At the r2SCAN level, GeRu6V5 in P2/m, monoclinic shows a magnetization M of 0.00 μB/atom.
According to r2SCAN+U, Ti15VO24 in P1 has a magnetization M of 0.00 μB/atom.
According to r2SCAN+rVV10, NdScTe6 in Pmmn (remark: 4f moments left out) has a magnetization M of 0.00 μB/atom.
According to r2SCAN, B4CrHf in Pbam, orthorhombic has a magnetization M of 0.21 μB/atom.
At the PBEsol level, hafnium(IV) oxide in P42/nmc, tetragonal shows a magnetization M of 0.00 μB/atom.
At the HSE06 level, CoB in P-6m2 (on the lattice of RuB) shows a magnetization M of 0.72 μB/atom.
According to r2SCAN, Al5CrFe6 in Cmmm, orthorhombic has a magnetization M of 0.00 μB/atom.
According to r2SCAN+U, Cl2FInV in P4/mmm, tetragonal has a magnetization M of 0.00 μB/atom.
At the r2SCAN+D3 level, pyrite-type rhodium diselenide shows a magnetization M of 0.00 μB/atom.
At the r2SCAN level, Au6Cu5V in Immm, orthorhombic shows a magnetization M of 0.00 μB/atom.
At the r2SCAN+U level, BiMnO6Sr3 in P21/c, monoclinic shows a magnetization M of 0.00 μB/atom.
According to PBEsol, Au2MgMnN2Pt4 in I4/mmm, tetragonal (remark: not the ground state) has a magnetization M of 0.35 μB/atom.
According to r2SCAN+U+rVV10, barium fluorotitanate in R-3m, rhombohedral has a magnetization M of 0.00 μB/atom.
According to r2SCAN+rVV10, CoIr2S5 in P-1, triclinic has a magnetization M of 0.12 μB/atom.
At the r2SCAN level, HfFeAl in Amm2 (remark: the magnetic order is undecided) shows a magnetization M of 0.00 μB/atom.
At the r2SCAN level, Cu2Mn3Y in P6/mmm, hexagonal (remark: the magnetic order is undecided) shows a magnetization M of 0.60 μB/atom.